Simulation summary

We ran r2SCAN+rVV10 on tetragonal In₁₅GaBi₄ (P4/mmm, no. 123) and found that its distance to the convex hull is 57 meV/atom, its E_coh per atom is 2.60 eV atom⁻¹, its DOS at the Fermi level is 0.45 per eV per atom, its bare electronic specific heat coefficient γ is 21.4 mJ/(mol K²), its ρ_calc is 8.11 g/cm^3 and its ΔE_f with SOC is 0.039 eV atom⁻¹.